DFT results

crystal; symmetry; method; centroid of the r2SCAN+U phonon DOS [cm⁻¹]; highest r2SCAN+U phonon frequency [cm⁻¹]; zero-point vibrational energy (ZPVE) calculated with r2SCAN+U [meV per atom]; harmonic lattice specific heat at T = 298 K at the r²SCAN+U level [J/(mol K)]
Na2CrH2F8; C2/m; harmonic phonons (r2SCAN+U, with PBEsol+U's Born charges); 476; 3326; 88.6; 243